DFT results

When GdScO2 (R-3m) is calculated with r2SCAN, the unit cell volume (hexagonal axes, 12 atoms) is 208.6 Å³.
We ran PBEsol on Cu5As (Cmmm) and found that its volume of the conventional unit cell is 145.1 Å³ and its number of formula units Z is 2.
When SrFe2O4 (P21/c) is calculated with r2SCAN+U, the unit cell volume (56 atoms) is 807.5 Å³.
We ran PBEsol on Sr2Al2Si2P5N (P1) and found that its volume of the conventional unit cell (Z = 1) is 246.0 Å³ and its volume per atom is 20.50 Å³.
When Ta5Ru (P4/mmm) is calculated with PBEsol, the volume of the conventional unit cell is 101.1 Å³, the number of formula units Z is 1 and the volume per atom is 16.85 Å³.
When BaAuGaGe2 (I-4m2) is calculated with r2SCAN, the cell volume (Z = 2) is 227.9 Å³.
When PtSi5C5Sn (P3m1) is calculated with PBEsol, the conventional cell volume is 147.6 Å³, the number of formula units Z is 1 and the volume per atom is 12.30 Å³.
When monoclinic barium bismuthate (C2/m) is calculated with LDA, the volume of the unit cell is 319.3 Å³ and the number of atoms in the cell is 20.
We ran r2SCAN+rVV10 on SrAl2Se4 (Cccm) and found that its cell volume V (28 atoms) is 742.6 Å³.
We ran PBEsol on CdTlAs3O6 (R3) and found that its volume of the unit cell (hexagonal axes, Z = 3) is 639.9 Å³ and its volume per atom is 19.39 Å³.
When SnSi3Ge4 (Cc) is calculated with PBE, the unit-cell volume is 757.1 Å³ and the number of formula units Z is 4.
We ran r2SCAN+rVV10 on K2NiF4-type barium orthostannate and found that its unit cell volume is 227.5 Å³, its number of atoms in the cell is 14 and its volume per atom is 16.25 Å³.